Calculated properties

Within GGA-PBEsol, ScPtAuAl (space group F-43m) is found to have an enthalpy of formation of -0.91 eV per atom.

Within r2SCAN+U, Ca₃Cr₂O₁₄Si₄ (space group C2/c, #15) is found to have an enthalpy of formation of -3.09 eV per atom.

Within r²SCAN, Al₃PtZr₂ (space group P6₃/mmc, #194) is found to have an enthalpy of formation of -0.90 eV per atom.

Within r²SCAN, Ca₂LuO₆Sb (space group C2/m, #12) is found to have an enthalpy of formation of -2.92 eV per atom.